Ti6Pd7Al16 (Fm-3m) by r²SCAN => square root of the per-axis mean-square displacement (MSD) of Ti at 298 K 0.113 angstrom, square root of the per-axis mean-square displacement (MSD) of Pd at 298 K 0.074 angstrom, square root of the per-axis mean-square displacement (MSD) of Al at 298 K 0.077 angstrom
ZrCrAl5 (P4/mmm) by r²SCAN => G 66.1 GPa, Young's modulus of elasticity 162 GPa, Poisson's ratio (μ) 0.23, volumetric mass density 3.84 g/cm^3, bulk modulus −V(∂P/∂V) 98.1 GPa, universal elastic anisotropy (A_U) 0.47
Co4Ni3 (P63/m) by r²SCAN (remark: metallic, and in good metals electrons carry most of the heat) => Pugh's ductility index (B/G) 2.22, speed of sound (longitudinal) 6.23 km s⁻¹, sound velocity v_T (shear mode) 3.31 km s⁻¹, Debye-averaged speed of sound 3.70 km s⁻¹, Debye temperature T_D 501 K, κ_min 1.5 W/m·K
Eu2(C2O4)(HPO3)2·4H2O (P-1) by HSE06 => calculated bandgap 3.27 eV
FeGa2(PO4)3 (C2), 300 K by r2SCAN+U => frequency ω at which the normalized cumulative κ_L reaches 50% 44 1/cm, frequency ω at which the normalized cumulative κ_L reaches 90% 134 1/cm
LaMgZr2 (P4mm) by r²SCAN => ρλ along the worst axis 28.1 ×10⁻¹⁶ Ω m²
Hf2PtGe (P21/m), +1% biaxial strain in the (001) plane by PET-OMat-S (machine-learned potential) => elastic strain energy 1.228 meV/atom, average of the two in-plane principal stresses (tension taken as positive) 1.447 GPa
Li4SrN2 (I41/amd), valence-band holes by r2SCAN+SOC (remark: The undoped crystal's own electrons and holes change the coefficient by 10 μV/K or more up to 10¹⁸ per cm³ at 900 K, and the second set's often at heavier doping and lower temperature too. Those values hang on the gap, and on giving electrons and holes the same relaxation time. r2SCAN usually makes a gap too narrow. HSE06 gives these bands a gap of 1.83 eV) => Seebeck coefficient S at T = 600 K and doping concentration 1e+18 cm⁻³ 779 μV/K, Seebeck coefficient S at T = 600 K and doping concentration 1e+19 cm⁻³ 580 μV/K, Seebeck coefficient S at T = 600 K and doping concentration 1e+20 cm⁻³ 383 μV/K, Seebeck coefficient S at T = 600 K and doping concentration 1e+21 cm⁻³ 192 μV/K
Ce4UO10 (I4/m) by r2SCAN+U => Drude plasma frequency 0.42 eV, Fermi velocity v_F (rms) 0.40 ×10⁵ m/s, electrical resistivity times electron MFP 120 ×10⁻¹⁶ Ω m², plasma frequency along the direction where it is lowest 0.41 eV, Drude plasma energy (maximum over directions) 0.45 eV, electrical resistivity times electron mean free path (ρ·λ) for transport along the best axis 109 ×10⁻¹⁶ Ω m²
RbKCo2Cl8 (P-1) by r2SCAN+U+rVV10 => m_h* (12° from c) 3.0 m₀, hole mass m_h at 11° off the b-axis 12 m₀
TlMgPO4·6H2O (Pmn21) by HSE06 => electronic dielectric constant 2.49, index of refraction 1.58, birefringence magnitude 0.008, sub-bandgap reflectance 0.050, electronic part of the polarisability (α_el) 18.2 Å³ per formula unit
CuHfF2 (I4/mmm) by r²SCAN (remark: the magnetic order is undecided) => maximum local moment m_max 0.03 μB, volume magnetization μ_0M 0.03 T, magnitude of the spin polarization at the Fermi level 10 %